r²SCAN predicts that RaTl3 in P63/mmc has a 400–700 nm absorption cross section per volume of a sphere in water in the small-particle limit of 17 μm²/μm³ and a 700–1350 nm absorption cross section per volume of a sphere in water in the small-particle limit of 4.0 μm²/μm³.
r²SCAN predicts that the yttrium magnesium nickel germanide YMgNi2Ge2 in P-3m1 has a 400–700 nm absorption cross section per volume of a sphere in water in the small-particle limit of 21 μm²/μm³ and a 700–1350 nm absorption cross section per volume of a sphere in water in the small-particle limit of 8.3 μm²/μm³.
r2SCAN+rVV10 gives In3SbTe2 in Immm a 400–700 nm absorption cross section per volume of a sphere in water in the small-particle limit of 11 μm²/μm³ and a 700–1350 nm absorption cross section per volume of a sphere in water in the small-particle limit of 9.0 μm²/μm³.
r²SCAN predicts that intermetallic Mg2Ag3Ga2 in Immm has a 400–700 nm absorption cross section per volume of a sphere in water in the small-particle limit of 12 μm²/μm³ and a 700–1350 nm absorption cross section per volume of a sphere in water in the small-particle limit of 2.6 μm²/μm³.
r²SCAN gives La2Pd4SnSb3 in P-4m2 a 400–700 nm absorption cross section per volume of a sphere in water in the small-particle limit of 19 μm²/μm³ and a 700–1350 nm absorption cross section per volume of a sphere in water in the small-particle limit of 8.1 μm²/μm³.
r²SCAN predicts that intermetallic SrCuGa3 in Cmcm has a 400–700 nm absorption cross section per volume of a sphere in water in the small-particle limit of 19 μm²/μm³ and a 700–1350 nm absorption cross section per volume of a sphere in water in the small-particle limit of 5.1 μm²/μm³.
r²SCAN gives Mn2O2Se in I4/mmm a 400–700 nm absorption cross section per volume of a sphere in water in the small-particle limit of 44 μm²/μm³ and a 700–1350 nm absorption cross section per volume of a sphere in water in the small-particle limit of 1.1 μm²/μm³.
r²SCAN gives intermetallic Na3Pd3Cd2 in P-62m a 400–700 nm absorption cross section per volume of a sphere in water in the small-particle limit of 28 μm²/μm³ and a 700–1350 nm absorption cross section per volume of a sphere in water in the small-particle limit of 6.9 μm²/μm³.
r²SCAN predicts that Sc4ZnC2Sb in P-6m2 has a 400–700 nm absorption cross section per volume of a sphere in water in the small-particle limit of 20 μm²/μm³ and a 700–1350 nm absorption cross section per volume of a sphere in water in the small-particle limit of 6.4 μm²/μm³.
r²SCAN gives intermetallic In2GaSn in P4/mmm a 400–700 nm absorption cross section per volume of a sphere in water in the small-particle limit of 3.8 μm²/μm³ and a 700–1350 nm absorption cross section per volume of a sphere in water in the small-particle limit of 1.3 μm²/μm³.
r2SCAN+rVV10 predicts that Y4ZrSb5 in I4/mmm has a 400–700 nm absorption cross section per volume of a sphere in water in the small-particle limit of 13 μm²/μm³ and a 700–1350 nm absorption cross section per volume of a sphere in water in the small-particle limit of 6.3 μm²/μm³.
r²SCAN gives intermetallic AgAuSn2 in R3m a 400–700 nm absorption cross section per volume of a sphere in water in the small-particle limit of 13 μm²/μm³ and a 700–1350 nm absorption cross section per volume of a sphere in water in the small-particle limit of 2.3 μm²/μm³.
r²SCAN predicts that TiRh2Au in P4/mmm has a 400–700 nm absorption cross section per volume of a sphere in water in the small-particle limit of 6.9 μm²/μm³ and a 700–1350 nm absorption cross section per volume of a sphere in water in the small-particle limit of 2.3 μm²/μm³.
r2SCAN+rVV10 gives Ni2AsS2 in P6_3/mmc a 400–700 nm absorption cross section per volume of a sphere in water in the small-particle limit of 13 μm²/μm³ and a 700–1350 nm absorption cross section per volume of a sphere in water in the small-particle limit of 5.2 μm²/μm³.
r²SCAN gives intermetallic TbZn12 in I4/mmm a 400–700 nm absorption cross section per volume of a sphere in water in the small-particle limit of 8.0 μm²/μm³ and a 700–1350 nm absorption cross section per volume of a sphere in water in the small-particle limit of 3.9 μm²/μm³.
r²SCAN gives the strontium rhodium antimonide SrRh2Sb in R-3m a 400–700 nm absorption cross section per volume of a sphere in water in the small-particle limit of 17 μm²/μm³ and a 700–1350 nm absorption cross section per volume of a sphere in water in the small-particle limit of 5.8 μm²/μm³.